Calculated properties

We ran DFT (r2SCAN) on CsSr2PaO5 (cesium strontium protactinium oxide) [Immm] and found that its cesium electric field gradient (Vzz) is 13.8 ×10²¹ V/m², its Cs-site field-gradient asymmetry parameter is 0.13, its Cs quadrupolar coupling constant CQ (absolute value) is 1.15 MHz, its highest Cs NQR frequency is 0.245 MHz, its strontium electric field gradient (Vzz) is 6.65 ×10²¹ V/m² and its Sr-site field-gradient asymmetry parameter is 0.12.